Simulation summary

According to r2SCAN+rVV10, I-42d CuAlSe2(110) on F-43m ZnSe(110) has a work per unit area to separate the interface into two free surfaces of 1.11 J/m^2, a smallest cross-interface atomic separation of 2.39 Å and an interface dipole potential of 0.222 eV. According to r2SCAN+rVV10, PtSn₂(111) (Fm3̄m) grown on TiAl(110) (P4/mmm) has a work per unit area to separate the interface into two free surfaces of 1.80 J/m^2, a smallest cross-interface atomic separation of 2.60 Å and a contact potential difference of 0.168 eV. At the r2SCAN+rVV10 level, NbN(100) (Fm3̄m) grown on K₂HgO₂(001) (I4/mmm) (remark: this method failed a lab check: work of separation) shows a work per unit area to separate the interface into two free surfaces of 0.348 J/m^2. At the r2SCAN+rVV10 level, CeO₂(111) (Fm3̄m) grown on La₂O₃(0001) (P3̄m1) shows a work per unit area to separate the interface into two free surfaces of 2.13 J/m^2, a smallest cross-interface atomic separation of 2.36 Å and an interface dipole potential of 0.96 eV. At the r2SCAN+rVV10 level, P63/mmc Zr(0001) on Pm-3m ZrIr3(111) shows a work per unit area to separate the interface into two free surfaces of 5.35 J/m^2, a smallest cross-interface atomic separation of 2.67 Å and a contact potential difference of -0.400 eV. At the r2SCAN+rVV10 level, SrSb₂O₆(101̄1) (P3̄1m) grown on Bi₂O₂Se(112) (I4/mmm) shows a work per unit area to separate the interface into two free surfaces of 0.807 J/m^2, a smallest cross-interface atomic separation of 2.02 Å and an interface dipole potential of 0.990 eV. At the r2SCAN+rVV10 level, MnIr(110) (P4/mmm) grown on CdS(101̄0) (P6₃mc) (remark: this method failed a lab check: work of separation) shows a work per unit area to separate the interface into two free surfaces of 1.76 J/m^2. At the r2SCAN+rVV10 level, CuGaS₂(110) (I4̄2d) grown on CdS(110) (F4̄3m) shows a work per unit area to separate the interface into two free surfaces of 0.512 J/m^2, a smallest cross-interface atomic separation of 2.37 Å and an interface dipole potential of 0.373 eV. According to r2SCAN+rVV10, Nb₄AlC₃(0001) (P6₃/mmc) grown on TiN(100) (Fm3̄m) has a work per unit area to separate the interface into two free surfaces of 2.55 J/m^2, a smallest cross-interface atomic separation of 2.23 Å and a contact potential difference of 1.83 eV. According to r2SCAN+rVV10, KBrO₃(112̄0) (R3m) grown on MoTe₂(0001) (P6₃/mmc) has a work per unit area to separate the interface into two free surfaces of 0.24 J/m^2, a smallest cross-interface atomic separation of 3.24 Å and an interface dipole potential of -0.09 eV. According to r2SCAN+rVV10, I4/mmm Ba2ZnN2(001) on Fd-3m Si(110), fit 2 has a work per unit area to separate the interface into two free surfaces of 0.909 J/m^2, a smallest cross-interface atomic separation of 3.46 Å and an interface dipole potential of -3.07 eV. At the r2SCAN+rVV10 level, Ar(100) (Fm3̄m) grown on Cu₂WS₄(001) (I4̄2m) shows a work per unit area to separate the interface into two free surfaces of 0.16 J/m^2, a smallest cross-interface atomic separation of 3.86 Å and an interface dipole potential of -0.08 eV. At the r2SCAN+rVV10 level, Pnma ZrPtGe(100) on Pm-3m ScRh3(100) shows a work per unit area to separate the interface into two free surfaces of 5.06 J/m^2, a smallest cross-interface atomic separation of 2.46 Å and a contact potential difference of -1.26 eV. At the r2SCAN+rVV10 level, Ru(0001) in contact with ZnGa₂O₄(001) (remark: this method failed a lab check: a work of adhesion's change between two substrates) shows a reversible work per unit area to separate the interface into two free surfaces of 1.54 J/m^2, an adhesion energy Wad (capped at twice the metal's surface energy) of 1.54 J/m^2 and a contact angle θ of 122 °. At the r2SCAN+rVV10 level, TmMg(100) (Pm3̄m) grown on WC(101̄0) (P6̄m2), lattice match 2 shows a work per unit area to separate the interface into two free surfaces of 3.88 J/m^2, a smallest cross-interface atomic separation of 2.23 Å and a contact potential difference of -2.36 eV. According to r2SCAN+rVV10, Pnma LaAsTe(001) on Pm-3m Rb3AuO(110) has a work per unit area to separate the interface into two free surfaces of 1.24 J/m^2 and a smallest cross-interface atomic separation of 2.05 Å. According to r2SCAN+rVV10, Ba₅Nb₄O₁₅(0001) (P3̄m1) grown on MgPdF₆(0001) (R3̄) has a work per unit area to separate the interface into two free surfaces of 1.62 J/m^2, a smallest cross-interface atomic separation of 2.01 Å and an interface dipole potential of -4.96 eV. According to r2SCAN+rVV10, Fm-3m SrO(100) on Immm CsS(010), fit 2 has a work per unit area to separate the interface into two free surfaces of 0.303 J/m^2, a smallest cross-interface atomic separation of 2.72 Å and an interface dipole potential of -0.220 eV. According to r2SCAN+rVV10, SrRuO₃(100) (Pnma) grown on Gd₂O₃(110) (Ia3̄) (remark: this method failed a lab check: work of separation) has a work per unit area to separate the interface into two free surfaces of 1.75 J/m^2. At the r2SCAN+rVV10 level, CdS(100) (F4̄3m) grown on CuGaO₂(011̄2) (R3̄m) shows a work per unit area to separate the interface into two free surfaces of 0.665 J/m^2, a smallest cross-interface atomic separation of 2.26 Å and an interface dipole potential of -0.253 eV. At the r2SCAN+rVV10 level, Rh(001) in contact with WO₃(010) (remark: this method failed a lab check: a work of adhesion's change between two substrates) shows a reversible work per unit area to separate the interface into two free surfaces of 0.97 J/m^2, an adhesion energy Wad (capped at twice the metal's surface energy) of 0.97 J/m^2 and a contact angle θ of 133 °. At the r2SCAN+rVV10 level, Pm-3m NiAl(110) on Fm-3m HfN(100) shows a work per unit area to separate the interface into two free surfaces of 2.42 J/m^2, a smallest cross-interface atomic separation of 1.99 Å and a contact potential difference of 2.74 eV. According to r2SCAN+rVV10, TaSe₃(001) (P2₁/m) grown on Ag₂SeO₄(011) (Fddd) (remark: this method failed a lab check: work of separation) has a work per unit area to separate the interface into two free surfaces of 0.49 J/m^2. At the r2SCAN+rVV10 level, BiTi₈O₇(010) (Cmmm) grown on TaN(100) (Fm3̄m) shows a work per unit area to separate the interface into two free surfaces of 2.41 J/m^2, a smallest cross-interface atomic separation of 2.08 Å and a contact potential difference of 0.0310 eV.